Computed values

VMn2NiP2 (vanadium manganese nickel phosphide) (space group Pmc2_1, no. 26); r2SCAN meta-GGA; surface energy for the energetically favored orientation and termination: 1.37 J m⁻²; electron work function for the energetically most favorable surface orientation and termination: 4.33 eV